Calculations on Ge_Si at the Er<sub>3</sub>Si<sub>5</sub>(11-21)/Si(001) interface (sheet concentration of 1.69×10¹⁴ atoms/cm²) with DFT-r2SCAN (remark: an idealized interface; this method failed its lab check) yield an electron barrier of 0.58 eV and a hole barrier of 0.20 eV. With r2SCAN+rVV10 with HSE06 band edges, we obtain for Ir(111) on SnO(001) (litharge structure) an electron barrier of -0.05 eV. Calculations on P6/mmm YSi2(11-20) on P-3m1 BaMg2As2(0001) with r2SCAN+rVV10 with HSE06 band edges (remark: this method failed a lab check: a barrier's change between two metals on one substrate) yield an electron barrier of 0.71 eV and a hole barrier of 0.87 eV. Calculations on the I4/mcm CuAl<sub>2</sub>(110)/P6<sub>3</sub>/mmc LaSeF(10-10) contact, lattice match 2 with r2SCAN+rVV10 with HSE06 band edges (remark: this method failed a lab check: a barrier's change between two metals on one substrate) yield an electron barrier of 0.413 eV and a hole barrier of 2.03 eV. With r2SCAN+rVV10 with HSE06 band edges, we obtain for Im-3m W(100) on R-3c AlF3(01-12) (remark: this method failed a lab check: a barrier's change between two metals on one substrate) an electron barrier of 3.30 eV and a hole barrier of 7.44 eV. With r2SCAN+rVV10 with HSE06 band edges, we obtain for the P2<sub>1</sub>3 CoSi(110)/Cc Cu<sub>2</sub>SnS<sub>3</sub>(010) contact (remark: this method failed a lab check: a barrier's change between two metals on one substrate) an electron barrier of -0.03 eV and a hole barrier of 0.64 eV. With r2SCAN with HSE06 band edges, we obtain for the Zr<sub>2</sub>Rh/c-BN(001) contact (remark: this method failed its lab check) an electron barrier of 3.68 eV and a hole barrier of 2.10 eV. With r2SCAN+rVV10 with HSE06 band edges, we obtain for monolayer GeS on IrO2(110) (remark: the sheet didn't stay whole; this method failed a lab check: a barrier's change between two contacts, against spectra) an electron barrier of 1.488 eV and a hole barrier of 0.911 eV. Calculations on the Im-3m V(100)/I4<sub>1</sub>/amd Mg<sub>2</sub>NF(001) contact with r2SCAN+rVV10 with HSE06 band edges (remark: this method failed a lab check: a barrier's change between two metals on one substrate) yield an electron barrier of 0.418 eV and a hole barrier of 3.25 eV. With r2SCAN+rVV10 with HSE06 band edges, we obtain for diamond-type C(110) with an Au(111) overlayer an electron barrier of 3.90 eV. With r2SCAN+rVV10 with HSE06 band edges, we obtain for the I4<sub>1</sub>/amd Mo<sub>2</sub>N(001)/P-3m1 BaMg<sub>2</sub>P<sub>2</sub>(10-11) contact (remark: this method failed a lab check: a barrier's change between two metals on one substrate) an electron barrier of 0.148 eV and a hole barrier of 1.61 eV. With r2SCAN with HSE06 band edges, we obtain for the Mo<sub>2</sub>N/GaSb(001) contact (remark: this method failed its lab check) an electron barrier of 0.22 eV and a hole barrier of 0.31 eV. With r2SCAN with HSE06 band edges, we obtain for the NiSi/Si(110) contact, with Li segregated at the interface (remark: this method failed its lab check) an electron barrier of 0.39 eV and a hole barrier of 0.73 eV. Calculations on the I4/mmm Pt<sub>2</sub>Si(100)/F-43m CdSe(100) contact with r2SCAN+rVV10 with HSE06 band edges (remark: this method failed a lab check: a barrier's change between two metals on one substrate) yield an electron barrier of 0.39 eV and a hole barrier of 1.00 eV. With r2SCAN+rVV10 with HSE06 band edges, we obtain for the Pm-3n V<sub>3</sub>Si(110)/F-43m ZnSe(110) contact (remark: this method failed a lab check: a barrier's change between two metals on one substrate) an electron barrier of 0.48 eV and a hole barrier of 1.86 eV. Calculations on P63/mmc Zr2InN(0001) on Pnma LaYO3(100) with r2SCAN+rVV10 with HSE06 band edges (remark: this method failed a lab check: a barrier's change between two metals on one substrate) yield an electron barrier of 1.73 eV and a hole barrier of 4.62 eV. Calculations on F_i at the NiGe(001)/Ge(001) interface (sheet concentration of 1.03×10¹⁴ atoms/cm²) with DFT-r2SCAN (remark: another sort of site lies lower; the Fermi level reaches a band edge; an idealized interface; this method failed its lab check) yield an electron barrier of 0.39 eV and a hole barrier of -0.04 eV. With r2SCAN+rVV10 with HSE06 band edges, we obtain for monolayer SnSe2 on TiS2 (remark: this method failed a lab check: a barrier's change between two contacts, against spectra) an electron barrier of 0.743 eV and a hole barrier of 0.692 eV. When Ni on Al2O3 is measured, the Schottky barrier for electrons is 3.5 eV (approximate, MOCVD film on GaN, reverse bias -1 V, thermal I-V activation energy). Calculations on the Fm-3m Ni(100)/R-3c Al<sub>2</sub>O<sub>3</sub>(01-12) contact, lattice match 2 with r2SCAN+rVV10 with HSE06 band edges (remark: this method failed a lab check: a barrier's change between two metals on one substrate) yield an electron barrier of 4.10 eV and a hole barrier of 4.10 eV. With r2SCAN+rVV10 with HSE06 band edges, we obtain for P63/mmc Re(10-11) on Cmcm Ta3N5(110) (remark: this method failed a lab check: a barrier's change between two metals on one substrate) an electron barrier of 0.19 eV and a hole barrier of 2.05 eV. Calculations on Be on In2AsP(001) with r2SCAN with HSE06 band edges (remark: this method failed a lab check: a barrier's change between two contacts on one III–V crystal; this method failed a lab check: a barrier's change between two nitrides or other such compounds on Si or Ge) yield an electron barrier of -0.28 eV and a hole barrier of 1.03 eV. With r2SCAN with HSE06 band edges, we obtain for the Tm/Ga<sub>2</sub>AsSb(110) contact (remark: this method failed a lab check: a barrier's change between two contacts on one III–V crystal; this method failed a lab check: a barrier's change between two nitrides or other such compounds on Si or Ge; 4f levels left out) an electron barrier of 0.06 eV and a hole barrier of 0.35 eV. With r2SCAN with HSE06 band edges, we obtain for the PdSb/ZnO(0001) contact (remark: this method failed its lab check) an electron barrier of 0.12 eV and a hole barrier of 2.38 eV. With r2SCAN+rVV10 with HSE06 band edges, we obtain for the I4/mmm Y<sub>2</sub>BiO<sub>2</sub>(103)/R-3m LaCuO<sub>2</sub>(01-12) contact (remark: this method failed a lab check: a barrier's change between two metals on one substrate) an electron barrier of 2.01 eV and a hole barrier of 1.81 eV.